First-principles data

crystal  symmetry  case  functional  remark  net moment [μB/atom]
monoclinic CaCr3(P2O7)2  P21/c, No. 14  -  r²SCAN+U  -  0.00
Cr2Se2ClI  Pmm2  -  TM  -  1.00
triclinic Li2Cr2(HPO4)3(PO4)  P1, No. 1  -  r²SCAN+U  -  0.19
orthorhombic La3Mn4Sn4  Immm, No. 71  -  r2SCAN  -  0.00
rhombohedral GeSe  R3m, No. 160  -  r²SCAN+D4  -  0.00
monoclinic TiGeMoO6  Pc, No. 7  -  r²SCAN+U  the magnetic order is undecided  0.22
orthorhombic Ca2EuLa3Zn3In3  Imm2, No. 44  -  PBEsol+D3(BJ)+U  -  0.61
tetragonal Sr3PbSeS3  P4/mmm, No. 123  -  r²SCAN+rVV10  -  0.00
monoclinic Tl2Ni3F8  C2/m, No. 12  -  r²SCAN+U  -  0.46
rhombohedral SrMg3In  R3m, No. 160  -  r2SCAN  -  0.04
tetragonal TiNi12Al3  P4/mmm, No. 123  -  r2SCAN  -  0.16
Sr2Cd6In  P-3m1  -  r2SCAN  -  0.00
monoclinic Fe5Al2SiB2  Pm, No. 6  -  r2SCAN  -  0.04
monoclinic Y8Al16PN23  Pm, No. 6  -  r²SCANh  -  0.00
monoclinic Cu2HgBeO5  P2, No. 3  -  r²SCAN+rVV10  -  0.00
trigonal RuNi3Co2  P3m1, No. 156  -  rSCAN  -  1.13
monoclinic Ru3Ir3Co  Cm, No. 8  120° spin spiral  LDA  -  0.00
trigonal Cs2Ge3Te4  P-3, No. 147  -  r²SCAN+rVV10  -  0.00
Ti6SnTe2  P-62m  -  WC  -  0.14
triclinic AgCr2O6  P-1, No. 2  -  r²SCAN+U  -  0.11
tetragonal LaAgBi2  P4/nmm, No. 129  -  r²SCAN+rVV10  -  0.00
tetragonal MnFeCo6Ga4  I4/mmm, No. 139  -  MS2  -  0.84
tetragonal YMnSiN  P4/nmm, No. 129  -  r2SCAN  -  0.00
ErCo2B2  I4/mmm  -  r2SCAN  4f moments left out  0.00